[HSE06 + SOC] S5SbSe (space group P1), CB electrons: Seebeck coefficient (1e+18 cm⁻³ doping, 900 K) = -652 uV/K, Seebeck coefficient (1e+19 cm⁻³ doping, 900 K) = -453 uV/K, Seebeck coefficient (1e+20 cm⁻³ doping, 900 K) = -256 uV/K, Seebeck coefficient (1e+21 cm⁻³ doping, 900 K) = -65 uV/K
[r2SCAN + SOC] Mo2Se2Te4W (space group P3m1), CB electrons (remark: The undoped crystal's own electrons and holes change the coefficient by 10 μV/K or more up to 10¹⁸ per cm³ at 600 K and up to 10¹⁹ at 900 K, and the second set's often at heavier doping and lower temperature too. Those values hang on the gap, and on giving electrons and holes the same relaxation time. r2SCAN usually makes a gap too narrow. HSE06 gives these bands a gap of 0.71 eV): Seebeck coefficient (1e+18 cm⁻³ doping, 900 K) = -220 uV/K, Seebeck coefficient (1e+19 cm⁻³ doping, 900 K) = -279 uV/K, Seebeck coefficient (1e+20 cm⁻³ doping, 900 K) = -178 uV/K
[HSE06 + SOC] Ag2Ga2S3Te (space group C2), CB electrons: Seebeck coefficient (1e+18 cm⁻³ doping, 900 K) = -414 uV/K, Seebeck coefficient (1e+19 cm⁻³ doping, 900 K) = -223 uV/K, Seebeck coefficient (1e+20 cm⁻³ doping, 900 K) = -81 uV/K
[r2SCAN + SOC] HgMgSe4Zn2 (space group I-42m), holes: Seebeck coefficient (1e+18 cm⁻³ doping, 900 K) = 700 uV/K, Seebeck coefficient (1e+19 cm⁻³ doping, 900 K) = 503 uV/K, Seebeck coefficient (1e+20 cm⁻³ doping, 900 K) = 310 uV/K, Seebeck coefficient (1e+21 cm⁻³ doping, 900 K) = 146 uV/K
[r2SCAN + SOC] AgIrO8S2 (space group C2/m), CB electrons: Seebeck coefficient (1e+18 cm⁻³ doping, 900 K) = -808 uV/K, Seebeck coefficient (1e+19 cm⁻³ doping, 900 K) = -610 uV/K, Seebeck coefficient (1e+20 cm⁻³ doping, 900 K) = -411 uV/K, Seebeck coefficient (1e+21 cm⁻³ doping, 900 K) = -209 uV/K
[r2SCAN + SOC] Ba2HfZrS6 (space group Fm-3m), holes (remark: The undoped crystal's own electrons and holes change the coefficient by 10 μV/K or more up to 10¹⁹ per cm³ at 900 K, and the second set's often at heavier doping and lower temperature too. Those values, of which some even have their sign reversed, hang on the gap, and on giving electrons and holes the same relaxation time. r2SCAN usually makes a gap too narrow. HSE06 gives these bands a gap of 1.25 eV): Seebeck coefficient (1e+18 cm⁻³ doping, 900 K) = -55 uV/K, Seebeck coefficient (1e+19 cm⁻³ doping, 900 K) = 512 uV/K, Seebeck coefficient (1e+20 cm⁻³ doping, 900 K) = 368 uV/K, Seebeck coefficient (1e+21 cm⁻³ doping, 900 K) = 176 uV/K
[r2SCAN + SOC] N4Ta2Zn (space group Fd-3m), holes (remark: The undoped crystal's own electrons and holes change the coefficient by 10 μV/K or more up to 10¹⁸ per cm³ at 600 K and up to 10¹⁹ at 900 K, and the second set's often at heavier doping and lower temperature too. Those values, of which some even have their sign reversed, hang on the gap, and on giving electrons and holes the same relaxation time. r2SCAN usually makes a gap too narrow. HSE06 gives these bands a gap of 1.10 eV): Seebeck coefficient (1e+18 cm⁻³ doping, 900 K) = -97 uV/K, Seebeck coefficient (1e+19 cm⁻³ doping, 900 K) = 368 uV/K, Seebeck coefficient (1e+20 cm⁻³ doping, 900 K) = 335 uV/K, Seebeck coefficient (1e+21 cm⁻³ doping, 900 K) = 179 uV/K
[HSE06 + SOC] La3N11Si6 (space group P4bm), holes: Seebeck coefficient (1e+18 cm⁻³ doping, 900 K) = 675 uV/K, Seebeck coefficient (1e+19 cm⁻³ doping, 900 K) = 477 uV/K, Seebeck coefficient (1e+20 cm⁻³ doping, 900 K) = 280 uV/K, Seebeck coefficient (1e+21 cm⁻³ doping, 900 K) = 98 uV/K
[HSE06 + SOC] Ag2Ba2HfSe5 (space group C2/m), holes: Seebeck coefficient (1e+18 cm⁻³ doping, 900 K) = 448 uV/K, Seebeck coefficient (1e+19 cm⁻³ doping, 900 K) = 362 uV/K, Seebeck coefficient (1e+20 cm⁻³ doping, 900 K) = 187 uV/K, Seebeck coefficient (1e+21 cm⁻³ doping, 900 K) = 86 uV/K
[HSE06 + SOC] C11H9CuIN3O (space group P-1), holes (remark: The holes are so heavy that they may hop rather than move in bands, which the calculation assumes): Seebeck coefficient (1e+18 cm⁻³ doping, 900 K) = 788 uV/K, Seebeck coefficient (1e+19 cm⁻³ doping, 900 K) = 589 uV/K, Seebeck coefficient (1e+20 cm⁻³ doping, 900 K) = 391 uV/K
[HSE06 + SOC] Cu2K2S4Th (space group C2/m), holes: Seebeck coefficient (1e+18 cm⁻³ doping, 900 K) = 694 uV/K, Seebeck coefficient (1e+19 cm⁻³ doping, 900 K) = 495 uV/K, Seebeck coefficient (1e+20 cm⁻³ doping, 900 K) = 297 uV/K, Seebeck coefficient (1e+21 cm⁻³ doping, 900 K) = 105 uV/K
[r2SCAN + SOC] SiSe2 (silicon diselenide) (space group P21/c), holes: Seebeck coefficient (1e+18 cm⁻³ doping, 900 K) = 805 uV/K, Seebeck coefficient (1e+19 cm⁻³ doping, 900 K) = 607 uV/K, Seebeck coefficient (1e+20 cm⁻³ doping, 900 K) = 408 uV/K, Seebeck coefficient (1e+21 cm⁻³ doping, 900 K) = 210 uV/K
[HSE06 + SOC] AsCdP (space group I212121), holes: Seebeck coefficient (1e+18 cm⁻³ doping, 900 K) = 650 uV/K, Seebeck coefficient (1e+19 cm⁻³ doping, 900 K) = 459 uV/K, Seebeck coefficient (1e+20 cm⁻³ doping, 900 K) = 265 uV/K, Seebeck coefficient (1e+21 cm⁻³ doping, 900 K) = 97 uV/K
[r2SCAN + SOC] ThSe2 (space group Pnma), holes (remark: The undoped crystal's own electrons and holes change the coefficient by 10 μV/K or more up to 10¹⁸ per cm³ at 900 K, and the second set's often at heavier doping and lower temperature too. Those values hang on the gap, and on giving electrons and holes the same relaxation time. r2SCAN usually makes a gap too narrow. HSE06 gives these bands a gap of 1.03 eV): Seebeck coefficient (1e+18 cm⁻³ doping, 900 K) = 411 uV/K, Seebeck coefficient (1e+19 cm⁻³ doping, 900 K) = 455 uV/K, Seebeck coefficient (1e+20 cm⁻³ doping, 900 K) = 274 uV/K, Seebeck coefficient (1e+21 cm⁻³ doping, 900 K) = 116 uV/K
[r2SCAN + SOC] Ba2La2O5 (space group Pnma), CB electrons: Seebeck coefficient (1e+18 cm⁻³ doping, 900 K) = -567 uV/K, Seebeck coefficient (1e+19 cm⁻³ doping, 900 K) = -370 uV/K, Seebeck coefficient (1e+20 cm⁻³ doping, 900 K) = -183 uV/K, Seebeck coefficient (1e+21 cm⁻³ doping, 900 K) = -44 uV/K
[r2SCAN + SOC] CaSe5Sn4 (space group Immm), holes (remark: The undoped crystal's own electrons and holes change the coefficient by 10 μV/K or more up to 10¹⁸ per cm³ at 300 K, up to 10¹⁹ at 600 K and up to 10¹⁹ at 900 K, and the second set's often at heavier doping and lower temperature too. Those values hang on the gap, and on giving electrons and holes the same relaxation time. r2SCAN usually makes a gap too narrow. HSE06 gives these bands a gap of 0.23 eV): Seebeck coefficient (1e+18 cm⁻³ doping, 900 K) = 51 uV/K, Seebeck coefficient (1e+19 cm⁻³ doping, 900 K) = 109 uV/K, Seebeck coefficient (1e+20 cm⁻³ doping, 900 K) = 154 uV/K
[HSE06 + SOC] PbCdO3 (space group Pnma), electrons: Seebeck coefficient (1e+18 cm⁻³ doping, 900 K) = -356 uV/K, Seebeck coefficient (1e+19 cm⁻³ doping, 900 K) = -210 uV/K, Seebeck coefficient (1e+20 cm⁻³ doping, 900 K) = -73 uV/K
[r2SCAN + SOC] Al2GeO5 (space group Pnnm), holes: Seebeck coefficient (1e+18 cm⁻³ doping, 900 K) = 787 uV/K, Seebeck coefficient (1e+19 cm⁻³ doping, 900 K) = 589 uV/K, Seebeck coefficient (1e+20 cm⁻³ doping, 900 K) = 390 uV/K, Seebeck coefficient (1e+21 cm⁻³ doping, 900 K) = 194 uV/K
[r2SCAN + SOC] SiB3 (silicon triboride) (space group Imma), CB electrons: Seebeck coefficient (1e+18 cm⁻³ doping, 900 K) = -660 uV/K, Seebeck coefficient (1e+19 cm⁻³ doping, 900 K) = -462 uV/K, Seebeck coefficient (1e+20 cm⁻³ doping, 900 K) = -267 uV/K, Seebeck coefficient (1e+21 cm⁻³ doping, 900 K) = -88 uV/K
[r2SCAN + SOC] AgBiS3Sn (space group P21/m), holes (remark: The undoped crystal's own electrons and holes change the coefficient by 10 μV/K or more up to 10¹⁸ per cm³ at 900 K, and the second set's often at heavier doping and lower temperature too. Those values hang on the gap, and on giving electrons and holes the same relaxation time. r2SCAN usually makes a gap too narrow. HSE06 gives these bands a gap of 1.23 eV): Seebeck coefficient (1e+18 cm⁻³ doping, 900 K) = 306 uV/K, Seebeck coefficient (1e+19 cm⁻³ doping, 900 K) = 476 uV/K, Seebeck coefficient (1e+20 cm⁻³ doping, 900 K) = 291 uV/K, Seebeck coefficient (1e+21 cm⁻³ doping, 900 K) = 124 uV/K
[r2SCAN + SOC] H4K2Pd (space group I4/mmm), holes (remark: The holes are so heavy that they may hop rather than move in bands, which the calculation assumes): Seebeck coefficient (1e+18 cm⁻³ doping, 900 K) = 849 uV/K, Seebeck coefficient (1e+19 cm⁻³ doping, 900 K) = 650 uV/K, Seebeck coefficient (1e+20 cm⁻³ doping, 900 K) = 452 uV/K, Seebeck coefficient (1e+21 cm⁻³ doping, 900 K) = 250 uV/K
[r2SCAN + SOC] irarsite (AsIrS) (space group P213), CB electrons: Seebeck coefficient (1e+18 cm⁻³ doping, 900 K) = -710 uV/K, Seebeck coefficient (1e+19 cm⁻³ doping, 900 K) = -514 uV/K, Seebeck coefficient (1e+20 cm⁻³ doping, 900 K) = -331 uV/K, Seebeck coefficient (1e+21 cm⁻³ doping, 900 K) = -206 uV/K
[HSE06 + SOC] Ba2C4N4O4 (space group P-1), CB electrons: Seebeck coefficient (1e+18 cm⁻³ doping, 900 K) = -712 uV/K, Seebeck coefficient (1e+19 cm⁻³ doping, 900 K) = -514 uV/K, Seebeck coefficient (1e+20 cm⁻³ doping, 900 K) = -315 uV/K, Seebeck coefficient (1e+21 cm⁻³ doping, 900 K) = -117 uV/K
[r2SCAN + SOC] Ag3Bi3S8Ti (space group R-3m), CB electrons (remark: The undoped crystal's own electrons and holes change the coefficient by 10 μV/K or more up to 10¹⁹ per cm³ at 600 K and up to 10²⁰ at 900 K, and the second set's often at heavier doping and lower temperature too. Those values, of which some even have their sign reversed, hang on the gap, and on giving electrons and holes the same relaxation time. r2SCAN usually makes a gap too narrow. HSE06 gives these bands a gap of 0.89 eV): Seebeck coefficient (1e+18 cm⁻³ doping, 900 K) = 266 uV/K, Seebeck coefficient (1e+19 cm⁻³ doping, 900 K) = 211 uV/K, Seebeck coefficient (1e+20 cm⁻³ doping, 900 K) = -293 uV/K, Seebeck coefficient (1e+21 cm⁻³ doping, 900 K) = -223 uV/K
[HSE06 + SOC] BBiS4Sn (space group P21), CB electrons: Seebeck coefficient (1e+18 cm⁻³ doping, 900 K) = -771 uV/K, Seebeck coefficient (1e+19 cm⁻³ doping, 900 K) = -572 uV/K, Seebeck coefficient (1e+20 cm⁻³ doping, 900 K) = -374 uV/K, Seebeck coefficient (1e+21 cm⁻³ doping, 900 K) = -178 uV/K
[r2SCAN + SOC] Cs2MgFe(CN)6 (space group Fm-3m), holes: Seebeck coefficient (1e+18 cm⁻³ doping, 900 K) = 838 uV/K, Seebeck coefficient (1e+19 cm⁻³ doping, 900 K) = 640 uV/K, Seebeck coefficient (1e+20 cm⁻³ doping, 900 K) = 441 uV/K, Seebeck coefficient (1e+21 cm⁻³ doping, 900 K) = 242 uV/K
[r2SCAN + SOC] WMo2S6 (space group P3m1), electrons (remark: The undoped crystal's own electrons and holes change the coefficient by 10 μV/K or more up to 10¹⁸ per cm³ at 900 K, and the second set's often at heavier doping and lower temperature too. Those values hang on the gap, and on giving electrons and holes the same relaxation time. r2SCAN usually makes a gap too narrow. HSE06 gives these bands a gap of 1.45 eV): Seebeck coefficient (1e+18 cm⁻³ doping, 900 K) = -656 uV/K, Seebeck coefficient (1e+19 cm⁻³ doping, 900 K) = -550 uV/K, Seebeck coefficient (1e+20 cm⁻³ doping, 900 K) = -354 uV/K, Seebeck coefficient (1e+21 cm⁻³ doping, 900 K) = -165 uV/K
[HSE06 + SOC] AlLiP2S6 (space group C2/c), CB electrons: Seebeck coefficient (1e+18 cm⁻³ doping, 900 K) = -717 uV/K, Seebeck coefficient (1e+19 cm⁻³ doping, 900 K) = -518 uV/K, Seebeck coefficient (1e+20 cm⁻³ doping, 900 K) = -320 uV/K, Seebeck coefficient (1e+21 cm⁻³ doping, 900 K) = -123 uV/K
[r2SCAN + SOC] GeHf3O8 (space group P-43m), CB electrons: Seebeck coefficient (1e+18 cm⁻³ doping, 900 K) = -762 uV/K, Seebeck coefficient (1e+19 cm⁻³ doping, 900 K) = -564 uV/K, Seebeck coefficient (1e+20 cm⁻³ doping, 900 K) = -367 uV/K, Seebeck coefficient (1e+21 cm⁻³ doping, 900 K) = -179 uV/K
[r2SCAN + SOC] CdLi2O4Si (space group Pmn21), CB electrons: Seebeck coefficient (1e+18 cm⁻³ doping, 900 K) = -530 uV/K, Seebeck coefficient (1e+19 cm⁻³ doping, 900 K) = -334 uV/K, Seebeck coefficient (1e+20 cm⁻³ doping, 900 K) = -153 uV/K
[HSE06 + SOC] MgS2 (space group Pa-3), holes: Seebeck coefficient (1e+18 cm⁻³ doping, 900 K) = 763 uV/K, Seebeck coefficient (1e+19 cm⁻³ doping, 900 K) = 564 uV/K, Seebeck coefficient (1e+20 cm⁻³ doping, 900 K) = 366 uV/K, Seebeck coefficient (1e+21 cm⁻³ doping, 900 K) = 173 uV/K
[r2SCAN + SOC] LaO4Y (space group Cm), holes: Seebeck coefficient (1e+18 cm⁻³ doping, 900 K) = 872 uV/K, Seebeck coefficient (1e+19 cm⁻³ doping, 900 K) = 674 uV/K, Seebeck coefficient (1e+20 cm⁻³ doping, 900 K) = 475 uV/K, Seebeck coefficient (1e+21 cm⁻³ doping, 900 K) = 278 uV/K